Calculated properties

Formula & Space group & System & Theory & Remark & Result & measured \\
\hline
ordered W$_{0.5}$Mo$_{0.5}$Se$_{1.5}$S$_{0.5}$ & #156 & - & r2SCAN shifted to the HSE06 gap + SOC & - & refractive index at 589 nm (across c) 4.82; refractive index at 589 nm (along c) 3.32 & - \\
In$_{4}$PbBi$_{3}$ & #140 & - & r2SCAN+rVV10 & - & shear modulus 12 GPa; Young's modulus 33 GPa & - \\
Rb2LiSb & P63/mmc & - & HSE06+D3 & - & formation energy -0.52 eV per atom & - \\
Nb$_{3}$Au (100)/Ba$_{4}$As$_{2}$O (001) & - & - & r2SCAN+rVV10 with HSE06 band edges & this method failed a lab check: a barrier's change between two metals on one substrate & electron barrier 0.07 eV; hole barrier 1.06 eV & - \\
Sr6Al7O16F & I-42d & interstitial H, in the growth that favours it most & r2SCAN with HSE06 band edges & - & formation energy with Fermi level at valence band top (charge +1) -2.17 eV; formation energy with Fermi level at valence band top (charge -1) 5.17 eV & - \\
Sc$_{2}$B$_{2}$O$_{4}$SeS & #8 & - & DD-PBE0+SOC & - & theoretical band gap 3.26 eV & - \\
LaMn$_{6}$Sn$_{4}$Ge$_{2}$ & #191 & - & r²SCAN & - & quadrupole coupling size (Mn) 20.7 MHz; highest NQR line (Mn) 6.18 MHz; field gradient Vzz (Ge) -4.74 ×10²¹ V/m²; field gradient's asymmetry (Ge) 0.00; quadrupole coupling size (Ge) 22.5 MHz; highest NQR line (Ge) 3.74 MHz & - \\
Y$_{2}$SnTe$_{4}$ & #12 & - & r2SCAN+rVV10 & - & hole mass (at 31° from [101]) 0.54 m_e; hole mass (at 12° from [10−1]) 0.58 m_e; hole mass (along b) 0.81 m_e & - \\
Hf$_{3}$SnN$_{2}$ & #194 & - & HSE06 & - & theoretical band gap with spin-orbit coupling 0.00 eV & - \\
IST (In$_{3}$SbTe$_{2}$) & #139 & - & r2SCAN+rVV10 & - & reflectance (450 nm) 59 %; reflectance (550 nm) 57 %; reflectance (633 nm) 51 %; reflectance (650 nm) 49 % & - \\
La$_{2}$PdCu & #123 & - & r²SCAN & - & density of states within about 0.2 eV of the Fermi level 0.857 states/eV per atom; mean Fermi velocity 4.401 10⁵ m/s; Drude plasma energy (mean over directions) 4.817 eV; Drude plasma energy (in the basal plane) 4.908 eV; Drude plasma energy (along c) 4.630 eV; resistivity times mean free path, ρλ (mean over directions) 11.42 10⁻¹⁶ Ω m² & - \\
Sr2Au5Zn2 & P4/mmm & - & r²SCAN & - & colour CIELAB (L*) 85; colour CIELAB (a*) -2; colour CIELAB (b*) -4; colour CIELAB (C*) 4 & - \\
Li4Fe3AlO8 & R-3m & - & r2SCAN+U & - & largest spin moment within a sphere 3.99 μB & - \\
Ca$_{2}$Mg$_{3}$Ga$_{2}$ & #12 & - & r²SCAN & - & absorption of a small sphere in water (400 to 700 nm) 21 μm²/μm³; absorption of a small sphere in water (700 to 1350 nm) 3.9 μm²/μm³ & - \\
RaMg$_{2}$TeS$_{2}$ & #71 & - & r²SCAN & - & electron effective mass 0.37 electron masses & - \\
Sr$_{2}$MnZnO$_{2}$S$_{2}$ & #156 & - & rSCAN & doubtful: it includes the strain energy of another functional's geometry & formation energy -2.09 eV per atom & - \\
Rb2NpCl2F4 & C2/m & - & HSE06 & - & theoretical least direct gap 4.09 eV & - \\
MgRu$_{5}$Si$_{4}$ & #123 & - & HSE06 & - & theoretical band gap 0.00 eV & - \\
ilmenite-type manganese metastannate & #148 & - & r2SCAN+U+rVV10 & - & bulk modulus 164 GPa & MnSnO3 (perovskite structure, Pnma): bulk modulus = 196 GPa (powder, isothermal, zero-pressure value from 7-20 GPa data, derivative assumed 4, static compression) \\
ScNi$_{2}$ (100)/Ba$_{2}$ZrS$_{4}$ (001) & - & - & r2SCAN+rVV10 with HSE06 band edges & this method failed a lab check: a barrier's change between two metals on one substrate & electron barrier -0.840 eV; hole barrier 2.20 eV & - \\
copper aluminate (CuAl$_{2}$O$_{4}$) & #141 & - & r2SCAN+U & - & mean spins with what they induce (Cu) 1 μB & - \\
NaInTe$_{2}$ & #122 & temperature: 300 & Boltzmann equation in PET-MAD, on a structure that the potential relaxed and DFT didn't & - & share of the lattice thermal conductivity that is tunnelling between modes at 300 K by the Boltzmann equation in a learned potential 16.03 %; share of the heat-carrying phonons' scattering that is by four-phonon collisions at 300 K by the Boltzmann equation in a learned potential 25.5 %; free path beyond which half of the heat is carried at 300 K by the Boltzmann equation in a learned potential 8.9 nm; lattice thermal conductivity along a at 300 K by the Boltzmann equation in a learned potential 0.76 W/(m K); lattice thermal conductivity along b at 300 K by the Boltzmann equation in a learned potential 0.76 W/(m K); lattice thermal conductivity along c at 300 K by the Boltzmann equation in a learned potential 0.58 W/(m K) & - \\
calcium stannate (CaSnO$_{3}$) & #14 & - & r²SCAN & - & elastic constant (C44) 38.9 GPa; elastic constant (C55) 77.1 GPa; elastic constant (C66) 62.5 GPa; elastic constant (C15) -9.9 GPa; elastic constant (C25) -33.1 GPa; elastic constant (C35) -13.3 GPa & - \\
TiP-type HfAs & P63/mmc & electrons & HSE06 + SOC & - & highest power factor over relaxation time (300 K) 7.1 ×10¹⁰ W/(m K² s); highest power factor over relaxation time (600 K) 22 ×10¹⁰ W/(m K² s); highest power factor over relaxation time (900 K) 33 ×10¹⁰ W/(m K² s) & - \\